r2SCAN+U gives triclinic K<sub>2</sub>Ag<sub>2</sub>Cr<sub>3</sub>O<sub>11</sub> (space group P1) (no spin) a theoretical density of 3.52 g/cm3.
r²SCAN predicts that tetragonal SrMgMn<sub>2</sub>O<sub>4</sub> (space group I-42m) has a theoretical density of 4.54 g/cm3, an energy above the convex hull of competing phases of 107 meV per atom and a cohesive energy per atom of 5.02 eV/atom.
rev-vdW-DF2 gives Sr2PtN (space group Cmcm) a theoretical density of 7.02 g/cm3, an energy above the convex hull of competing phases of 166 meV per atom and a total density of states (TDOS) at E<sub>F</sub> of 0.34 per eV per atom.
r²SCAN predicts that Tl2AgGaF6 (space group No. 225) has a theoretical density of 7.31 g/cm3, an energy above the convex hull of competing phases of -22 meV per atom and a cohesive energy per atom of 3.75 eV/atom.
r²SCAN gives tetragonal ScZr<sub>2</sub>N<sub>3</sub> (space group I4/mmm) a theoretical density of 6.31 g/cm3, a cohesive energy per atom of 7.01 eV/atom and a total density of states (TDOS) at E<sub>F</sub> of 0.24 per eV per atom.
r²SCAN gives tetragonal Ba<sub>2</sub>CrCd<sub>2</sub>Sb<sub>2</sub>O<sub>2</sub> (space group I4/mmm) a theoretical density of 6.65 g/cm3 and a cohesive energy per atom of 3.68 eV/atom.
r2SCAN+rVV10 predicts that monoclinic KAsP<sub>2</sub>S<sub>6</sub> (space group P2<sub>1</sub>) has a theoretical density of 2.55 g/cm3, an energy above the convex hull of competing phases of 9 meV per atom and a cohesive energy per atom of 3.46 eV/atom.
r2SCAN+rVV10 predicts that trigonal Mn<sub>2</sub>SCl<sub>2</sub> (space group P-3m1) has a theoretical density of 3.48 g/cm3, an energy above the convex hull of competing phases of 10 meV per atom and a cohesive energy per atom of 3.96 eV/atom.
r²SCAN gives orthorhombic LiHgVO<sub>4</sub> (space group Imma) a theoretical density of 5.75 g/cm3, an energy above the convex hull of competing phases of 36 meV per atom and a cohesive energy per atom of 4.48 eV/atom.
r2SCAN+rVV10 gives Cs2KBiBr6 (space group C2/m) a theoretical density of 4.14 g/cm3 and a cohesive energy per atom of 2.98 eV/atom.
r²SCAN gives hexagonal YIrGa<sub>2</sub> (space group P6<sub>3</sub>/mmc) a theoretical density of 9.29 g/cm3, a cohesive energy per atom of 5.02 eV/atom and a total density of states (TDOS) at E<sub>F</sub> of 0.52 per eV per atom.
r²SCAN gives C15 PrMg<sub>2</sub> a theoretical density of 3.82 g/cm3, an energy above the convex hull of competing phases of 6 meV per atom and a total density of states (TDOS) at E<sub>F</sub> of 0.89 per eV per atom.
GGA-PBEsol gives PbMgSeTe (space group R3m) a theoretical density of 6.757 g/cm3, a mean nearest-neighbor separation of 2.909 Å, a lattice parameter a of 4.214 Å, a cell parameter along the c axis of 21.00 Å and an average nearest-neighbor distance at the 6-coordinate Mg site of 2.882 Å.
r²SCAN gives triclinic Na<sub>7</sub>NbSiSe<sub>8</sub> (space group P1) a theoretical density of 3.33 g/cm3, an energy above the convex hull of competing phases of 15 meV per atom and a cohesive energy per atom of 3.42 eV/atom.
r2SCAN+rVV10 predicts that rock-salt AgBr has a theoretical density of 6.61 g/cm3, an energy above the convex hull of competing phases of -53 meV per atom and a cohesive energy per atom of 2.76 eV/atom. In experiments on it, the density is 6473 kg/m³, or 6.473 g/cm³ (cubic, 293 K) and the cohesive energy is 496.8 kJ/mol (enthalpy of atomisation at 298.15 K).
r²SCAN gives tetragonal CsLaMo<sub>2</sub>O<sub>8</sub> (space group P4/nnc) a theoretical density of 4.74 g/cm3, an energy above the convex hull of competing phases of -26 meV per atom and a cohesive energy per atom of 5.86 eV/atom.
GGA-PBE gives triclinic Y<sub>2</sub>Hf<sub>4</sub>O<sub>11</sub> (space group P-1) a theoretical density of 8.42 g/cm3, an energy above the convex hull of competing phases of 40 meV per atom and a cohesive energy per atom of 7.50 eV/atom.
r²SCAN gives orthorhombic SrOs<sub>2</sub>B<sub>2</sub> (space group Fddd) a theoretical density of 10.55 g/cm3, a cohesive energy per atom of 6.31 eV/atom and a total density of states (TDOS) at E<sub>F</sub> of 0.589 per eV per atom.
r²SCAN predicts that rhombohedral Fe<sub>9</sub>N<sub>8</sub> (space group R3m) has a theoretical density of 5.52 g/cm3 and a cohesive energy per atom of 4.77 eV/atom.
GGA-PBEsol predicts that hexagonal WN (space group P6<sub>3</sub>/mmc) has a theoretical density of 16.39 g/cm3, a mean nearest-neighbor separation of 2.162 Å, a lattice parameter a of 2.835 Å, a cell parameter along the c axis of 11.51 Å and an average distance d<sub>avg</sub> from W to the 6 nearest atoms of 2.180 Å. In the lab, WN (phase not stated) shows a density of 15940 kg/m³, or 15.94 g/cm³.
r2SCAN+rVV10 predicts that hexagonal BaCdPb (space group P6<sub>3</sub>/mmc) has a theoretical density of 7.29 g/cm3, a cohesive energy per atom of 2.81 eV/atom and a total density of states (TDOS) at E<sub>F</sub> of 0.07 per eV per atom.
r²SCAN gives Li4ZnBeO4 (space group C2) a theoretical density of 3.05 g/cm3 and a cohesive energy per atom of 4.35 eV/atom.
r²SCAN gives α-Ta2C (space group P-3m1) a theoretical density of 14.99 g/cm3, a cohesive energy per atom of 8.54 eV/atom and a total density of states (TDOS) at E<sub>F</sub> of 0.21 per eV per atom. In the lab, it shows a density of 14.9 g/cm³ (X-ray density). In the lab, Ta2C (hexagonal) shows a cohesive energy of 8.58 eV per atom (atomization energy from thermochemical data at 298 K).
GGA-PBE gives elpasolite BiKRb2F6 a theoretical density of 3.93 g/cm3, an energy above the convex hull of competing phases of 10 meV per atom and a cohesive energy per atom of 3.81 eV/atom.